Computed values

[r²SCAN] Sr2CuFeO3S (space group P4/nmm, #129), (0 0 1)-oriented surface, O termination above Sr: Δz of surface O (positive away from the slab center) = -0.01 Å
[r²SCAN] Mg3ReH7 (space group P63/mmc, #194), (10-10)-oriented surface, Mg2H3 termination above 4 H: Δz of surface Mg (positive away from the slab center) = -0.32 Å, Δz of surface H (positive away from the slab center) = 0.11 Å
[r²SCAN] Sr2GaNbO6 (space group I4/m), (100) surface, ending in 2 O over Sr2GaNbO2: Δz of surface O (positive away from the slab center) = -0.19 Å
[r²SCAN] Ba3MgTa2O9 (space group P-3m1, #164), (01-12)-oriented surface, half a plane of O termination above BaTaO: Δz of surface O (positive away from the slab center) = 0.38 Å
[r²SCAN] double perovskite Ba2MgWO6, (1 1 0)-oriented surface, 2 O termination above Ba2MgWO2: Δz of surface O (positive away from the slab center) = -0.09 Å
[r²SCAN] PtSbS (space group P213, #198), (2 1 0)-oriented surface, S termination above S and 2 Pt: Δz of surface S (positive away from the slab center) = -0.25 Å
[r²SCAN] CuMoO4-III (space group P-1), (101) surface, ending in O over O: Δz of surface O (positive away from the slab center) = 0.00 Å
[r²SCAN] HoAu4 (space group I4/m, #87), (1 0 1)-oriented surface, Au termination above Au and Ho: Δz of surface Au (positive away from the slab center) = -0.12 Å
[r²SCAN+rVV10] C10H12FeN6O2PdS4 (space group P-1, #2), (0 1 1)-oriented surface, C termination above H: Δz of surface C (positive away from the slab center) = -1.00 Å
[r²SCAN] Y3SiS2 (space group Immm, #71), (0 0 1)-oriented surface, YS termination above YSi: Δz of surface Y (positive away from the slab center) = -0.17 Å, Δz of surface S (positive away from the slab center) = 0.00 Å
[r²SCAN] Ag3NSeO3 (space group R3c, #161), (11-20)-oriented surface, Ag termination above O: Δz of surface Ag (positive away from the slab center) = -0.63 Å
[r²SCAN] Sr2Cu6P5 (space group I4/mmm), (101) surface, ending in Cu over P, P, Cu and Sr: Δz of surface Cu (positive away from the slab center) = -0.30 Å
[r²SCAN+rVV10] Sn2P2Se6 (space group P21/c, #14), (0 1 1)-oriented surface, Se termination above Sn: Δz of surface Se (positive away from the slab center) = -0.01 Å
[r²SCAN] Mo2C (space group P-31m, #162), (11-21)-oriented surface, half a plane of C termination above 3 Mo: Δz of surface C (positive away from the slab center) = -0.26 Å
[r²SCAN+rVV10] BaSrMgSbP (space group Cmc21, #36), (0 1 0)-oriented surface, Ba termination above P: Δz of surface Ba (positive away from the slab center) = -0.31 Å
[r²SCAN] CaPtSi (space group Pnma, #62), (0 0 1)-oriented surface, Ca termination above Pt: Δz of surface Ca (positive away from the slab center) = 0.06 Å
[r²SCAN] SrLaGa3 (space group Cmcm), (130) surface, ending in Ga over Ga and La: Δz of surface Ga (positive away from the slab center) = -0.24 Å
[r²SCAN+U] Cs2KVF6 (space group R-3m, #166), (11-20)-oriented surface, 2 F termination above Cs2KVF2: Δz of surface F (positive away from the slab center) = -0.22 Å
[r²SCAN+rVV10] VO(S2O7)(SO4) (space group P-1, #2), (0 0 1)-oriented surface, O termination above 2 O (remark: The electron affinity lies outside the usual range, so it may be wrong): Δz of surface O (positive away from the slab center) = -0.08 Å
[r²SCAN] TbIr2Si2 (space group I4/mmm), (101) surface, ending in Si over Ir: Δz of surface Si (positive away from the slab center) = 0.22 Å
[r²SCAN] PtGeSe (space group Pca21, #29), (0 1 0)-oriented surface, Se termination above Pt: Δz of surface Se (positive away from the slab center) = 0.05 Å
[r²SCAN] Cu2CdSiSe2S2 (space group C2, #5), (1 0 0)-oriented surface, half a plane of Cu termination above SeS: Δz of surface Cu (positive away from the slab center) = -1.10 Å
[r²SCAN] BaSb2B4O12 (space group C2/c, #15), (1 0 -1)-oriented surface, half a plane of O termination above half a plane of O, B, half a plane of O, O, O, half a plane of O and B: Δz of surface O (positive away from the slab center) = -1.68 Å
[r²SCAN] rutile VO2, (1 0 1)-oriented surface, O termination above V: Δz of surface O (positive away from the slab center) = 0.03 Å
[r²SCAN] Nd2US5 (space group Pnma, #62), (1 1 0)-oriented surface, S termination above 2 S: Δz of surface S (positive away from the slab center) = -0.15 Å
[r²SCAN] BaHgSn (space group P63/mmc, #194), (0001)-oriented surface, half a plane of Ba termination above HgSn: Δz of surface Ba (positive away from the slab center) = -0.45 Å
[r²SCAN] Pd2AuBi (space group Fm-3m, #225), (1 0 0)-oriented surface, half a plane of AuBi termination above 2 Pd: Δz of surface Au (positive away from the slab center) = -0.32 Å, Δz of surface Bi (positive away from the slab center) = -0.09 Å
[r²SCAN] LaMg4Pd (space group Pmma), (001) surface, ending in La over 2 Mg: Δz of surface La (positive away from the slab center) = -0.11 Å
[r²SCAN] CaPtIn2 (space group Cmcm, #63), (0 0 1)-oriented surface, In termination above CaPt: Δz of surface In (positive away from the slab center) = -0.02 Å
[r²SCAN] YCo2In (space group Pmma), (100) surface, ending in half a plane of Co over YCoIn: Δz of surface Co (positive away from the slab center) = -0.20 Å
[r²SCAN+rVV10] BaYAuTeSe2 (space group Cmcm, #63), (0 1 0)-oriented surface, Ba termination above 2 Se: Δz of surface Ba (positive away from the slab center) = -0.42 Å
[r²SCAN] Ta2VC2 (space group C2/m, #12), (0 0 1)-oriented surface, V termination above TaC: Δz of surface V (positive away from the slab center) = -0.15 Å